r2SCAN gives CuRuZr$_2$ [P4/mmm] an absorption of a small sphere in water (400 to 700 nm) of 15 μm²/μm³ and an absorption of a small sphere in water (700 to 1350 nm) of 5.6 μm²/μm³.